Simulation summary

Q: What does HSE with exact exchange tuned to Koopmans' condition for each design give for a single hole in the rutile polymorph of SnO₂ subjected to +0.7% and 0% strains?
A: The E_ST is 0.287 eV, the migration barrier is 0.340 eV, the optical ionisation energy is 1.70 eV and the energy remaining after the hole is removed is 0.000 eV.